Computed values

Sr2Mg4Sn3Ge in C222, No. 21, Sb on the Sn site (Sb_Sn) (4-fold site), 1 of 9 replaced
functional: r2SCAN meta-GGA
remark: doubtful: it includes the strain energy of another functional's geometry
energy of substitution: -0.51 eV

Bi4Ti3O12 in Cc, No. 9, free holes
functional: r2SCAN + SOC
remark: The holes are so heavy that they may hop rather than move in bands, which the calculation assumes
peak relaxation-time-normalized power factor at 300 K: 7.0 ×10¹⁰ W/(m K² s)
peak relaxation-time-normalized power factor at 600 K: 9.9 ×10¹⁰ W/(m K² s)
peak relaxation-time-normalized power factor at 900 K: 11 ×10¹⁰ W/(m K² s)